DFT results

Calculations on Heusler Co2MnGa (Fm-3m) with r²SCAN yield a vib. entropy (50 K) of 4.4 J/(mol K), a vib. entropy (100 K) of 24.4 J/(mol K), a vib. entropy (200 K) of 70.8 J/(mol K), a vib. entropy (298 K) of 105.2 J/(mol K), a vib. entropy (600 K) of 171.6 J/(mol K) and a vib. entropy (1000 K) of 222.0 J/(mol K).